| Crystal | Space group | System | experiment | Theory | Result |
|---|---|---|---|---|---|
| tetragonal CrPt9Sb2 | P4/mmm | - | - | DFT (r2SCAN) | log moment slope with log volume 0.18; hydrostatic bulk modulus 209 GPa |
| trigonal Cs3Sc(AsO4)2 | P-3m1 | - | - | DFT (r2SCAN) | electron mass (in the ab plane) 0.56 m_e; electron mass (along c) 1.4 m_e |
| hexagonal NiWAs2 | P6_3/mmc | - | - | DFT-PBEsol | lowest optical phonon at the zone centre (negative if imaginary) 81.73 cm⁻¹ |
| orthorhombic SrLaRh2O6 | Pmn2_1 | - | - | DFT (r2SCAN) | states at the Fermi level 0.39 per eV per atom |
| orthorhombic La3AlO | Cmcm | - | - | DFT-PBEsol | formation energy -1.28 eV per atom |
| MgZrCo2 | Fm-3m | - | - | EAM (force field) | shear modulus (Hill average) 42.06 GPa; Young's modulus (Hill average) 114.4 GPa; elastic constant C11 161.3 GPa; elastic constant C12 123.7 GPa; elastic constant C44 71.47 GPa; Poisson's ratio (Hill average) 0.360 |
| ThCr2Si2-type BaRh2As2 | - | - | - | DFT (r2SCAN) | field gradient Vzz (As) -4.39 ×10²¹ V/m²; field gradient's asymmetry (As) 0.00; quadrupole coupling size (As) 33.0 MHz; highest NQR line (As) 16.5 MHz |
| orthorhombic Ca3Zn3Al8 | Immm | - | - | DFT (r2SCAN) | plasma frequency 4.29 eV; rms Fermi velocity 6.23 ×10⁵ m/s; resistivity times mean free path 17.6 ×10⁻¹⁶ Ω m²; lowest plasma frequency 3.60 eV; highest plasma frequency 4.75 eV; resistivity times mean free path along best axis 14.7 ×10⁻¹⁶ Ω m² |
| tetragonal BaFe2As2 | I4/mmm | - | BaFe2As2 (phase not stated): band gap = 0 eV (a metal, no gap) | hybrid DFT (HSE06) | calculated band gap 0.34 eV |
| tetragonal La5Sc4In4 | I4/m | - | - | DFT (r2SCAN) | quadrupole coupling size (In) 103 MHz; highest NQR line (In) 17.2 MHz |
| hexagonal AuIn6Sn2 | P-62m | - | - | DFT (r2SCAN) | states at Fermi level with spin-orbit coupling 0.40 per eV per atom |
| triclinic Cu2InAlS2TeSe | P1 | SL with (m, n) = (1, 1) | - | DFT (r2SCAN) | formation energy -0.64 eV per atom |
| rhombohedral Sr2BN2Br | R-3m | - | - | DFT (r2SCAN) | highest polar longitudinal frequency 1806 cm-1 |
| tetragonal Ba2Pd3CuGe4 | P-4m2 | - | - | DFT (r2SCAN) | permittivity at 633 nm (ε1) -10; permittivity at 633 nm (ε2) 12 |
| trigonal RuAg3Co2 | P3m1 | - | - | DFT-PBEsol | calculated band gap 0.00 eV |
| Gd2Ge2O7 | P1 | - | - | DFT (r2SCAN) | electron density of states mass 1.3 m_e; effective density of conduction states at 300 K 3.8e+19 per cm³; distance to the next conduction band of its spin 0.04 eV; distance to the conduction bottom of the other spin 0.01 eV; hole mass 7.4 m_e; hole density of states mass 6.1 m_e |